Calculated properties

At the PBEsol level, MgZn3Te4 (No. 156) shows a unit cell volume of 233.9 Å³ and a number of formula units Z of 1.